Simulation summary

amorphous Ge19Se55Te26; r²SCAN+rVV10 (remark: a learned potential made the glass; its conductivities tend to be high); glass-limit thermal conductivity at 300 K from Cahill's formula: 0.24 W/(m K); high-temperature k_min from the Cahill model: 0.25 W/(m K); longitudinal sound velocity v_l: 2.14 km s⁻¹; transverse speed of sound: 1.18 km s⁻¹
monoclinic AsGeLa4S2 in P2/m, No. 10; r²SCAN+rVV10; magnitude of e²qQ/h at the As site: 13.4 MHz; highest As NQR frequency: 6.97 MHz